Nd2(C3H2O6)3·6H2O (R32) | r²SCAN+rVV10 and r²SCAN | frequency of the most intense Raman mode: 3329 cm⁻¹ | area % of the strongest Raman peak: 10 | Raman efficiency (strongest line): 34 ×10⁻⁹ per cm per sr | total Raman scattering efficiency S: 330 ×10⁻⁹ per cm per sr | mean ε∞: 2.37
ZnTeO4 (Pnc2) | DFT-r2SCAN | frequency of the most intense Raman mode: 722 cm⁻¹ | area % of the strongest Raman peak: 74 | Raman efficiency (strongest line): 1800 ×10⁻⁹ per cm per sr | total Raman scattering efficiency S: 2400 ×10⁻⁹ per cm per sr | mean ε∞: 4.52
YSc3O6 (Ia-3) | DFT-r2SCAN | frequency of the most intense Raman mode: 415 cm⁻¹ | area % of the strongest Raman peak: 28 | Raman efficiency (strongest line): 120 ×10⁻⁹ per cm per sr | total Raman scattering efficiency S: 430 ×10⁻⁹ per cm per sr | mean ε∞: 4.15
C8H20BNaO4 (P21212) | r²SCAN+rVV10 and r²SCAN | frequency of the most intense Raman mode: 2951 cm⁻¹ | area % of the strongest Raman peak: 19 | Raman efficiency (strongest line): 70 ×10⁻⁹ per cm per sr | total Raman scattering efficiency S: 360 ×10⁻⁹ per cm per sr | mean ε∞: 2.12
Ba2TiOF6 (Cc) | DFT-r2SCAN | frequency of the most intense Raman mode: 660 cm⁻¹ | area % of the strongest Raman peak: 28 | Raman efficiency (strongest line): 270 ×10⁻⁹ per cm per sr | total Raman scattering efficiency S: 970 ×10⁻⁹ per cm per sr | mean ε∞: 2.74
ScNi2Al (Fm-3m) | DFT-r2SCAN | frequency of the most intense Raman mode: 140 cm⁻¹
Ni2Sc2O7 (Fd-3m) | r²SCAN+U and r²SCAN | frequency of the most intense Raman mode: 541 cm⁻¹ | area % of the strongest Raman peak: 41 | Raman efficiency (strongest line): 4600 ×10⁻⁹ per cm per sr | total Raman scattering efficiency S: 11000 ×10⁻⁹ per cm per sr | mean ε∞: 10.33
Ag2BeGeO4 (I-4) | DFT-r2SCAN | frequency of the most intense Raman mode: 809 cm⁻¹ | area % of the strongest Raman peak: 59 | Raman efficiency (strongest line): 310 ×10⁻⁹ per cm per sr | total Raman scattering efficiency S: 520 ×10⁻⁹ per cm per sr | mean ε∞: 4.34
Ag3(SO4)F (P-43m) | DFT-r2SCAN | frequency of the most intense Raman mode: 965 cm⁻¹ | area % of the strongest Raman peak: 59 | Raman efficiency (strongest line): 240 ×10⁻⁹ per cm per sr | total Raman scattering efficiency S: 400 ×10⁻⁹ per cm per sr | mean ε∞: 3.43
Ca2LaNbO6 (R3) | DFT-r2SCAN | frequency of the most intense Raman mode: 723 cm⁻¹ | area % of the strongest Raman peak: 13 | Raman efficiency (strongest line): 110 ×10⁻⁹ per cm per sr | total Raman scattering efficiency S: 830 ×10⁻⁹ per cm per sr | mean ε∞: 4.15
Ca4LuO(BO3)3 (Cm) | DFT-r2SCAN | frequency of the most intense Raman mode: 942 cm⁻¹ | area % of the strongest Raman peak: 16 | Raman efficiency (strongest line): 11 ×10⁻⁹ per cm per sr | total Raman scattering efficiency S: 74 ×10⁻⁹ per cm per sr | mean ε∞: 3.04
alpha-Bi2O3 | DFT-r2SCAN | frequency of the most intense Raman mode: 319 cm⁻¹ | area % of the strongest Raman peak: 24 | Raman efficiency (strongest line): 1100 ×10⁻⁹ per cm per sr | total Raman scattering efficiency S: 4700 ×10⁻⁹ per cm per sr | mean ε∞: 5.92
Sb2OSeS (C2/m) | r²SCAN+rVV10 and r²SCAN | frequency of the most intense Raman mode: 326 cm⁻¹ | area % of the strongest Raman peak: 26 | Raman efficiency (strongest line): 6300 ×10⁻⁹ per cm per sr | total Raman scattering efficiency S: 24000 ×10⁻⁹ per cm per sr | mean ε∞: 9.25
Rb2TeSe2 (Cmc21) | r²SCAN+rVV10 and r²SCAN | frequency of the most intense Raman mode: 195 cm⁻¹ | area % of the strongest Raman peak: 34 | Raman efficiency (strongest line): 53000 ×10⁻⁹ per cm per sr | total Raman scattering efficiency S: 160000 ×10⁻⁹ per cm per sr | mean ε∞: 6.40
ordered W0.75Mo0.25 (Fm-3m) | DFT-r2SCAN | frequency of the most intense Raman mode: 177 cm⁻¹
Zr2RuPtSb2 (I-42d) | DFT-r2SCAN | frequency of the most intense Raman mode: 205 cm⁻¹ | area % of the strongest Raman peak: 15 | Raman efficiency (strongest line): 1600 ×10⁻⁹ per cm per sr | total Raman scattering efficiency S: 10000 ×10⁻⁹ per cm per sr | mean ε∞: 16.05
LaMg2VN4 (Pmn21) | DFT-r2SCAN | frequency of the most intense Raman mode: 820 cm⁻¹ | area % of the strongest Raman peak: 18 | Raman efficiency (strongest line): 330 ×10⁻⁹ per cm per sr | total Raman scattering efficiency S: 1800 ×10⁻⁹ per cm per sr | mean ε∞: 5.92
BaAu2GeSeS3 (P1) | r²SCAN+rVV10 and r²SCAN | frequency of the most intense Raman mode: 52 cm⁻¹ | area % of the strongest Raman peak: 27 | Raman efficiency (strongest line): 3200 ×10⁻⁹ per cm per sr | total Raman scattering efficiency S: 12000 ×10⁻⁹ per cm per sr | mean ε∞: 6.52
ST12 Ge | DFT-r2SCAN | frequency of the most intense Raman mode: 90 cm⁻¹ | area % of the strongest Raman peak: 24 | Raman efficiency (strongest line): 81000 ×10⁻⁹ per cm per sr | total Raman scattering efficiency S: 340000 ×10⁻⁹ per cm per sr | mean ε∞: 26.26 [measured: Ge (Fd-3m): electronic permittivity = 16.2 (300 K)]
AlB2-type VB2 (P6/mmm) | DFT-r2SCAN | frequency of the most intense Raman mode: 936 cm⁻¹
LuPd2Sn (Fm-3m) | DFT-r2SCAN | frequency of the most intense Raman mode: 70 cm⁻¹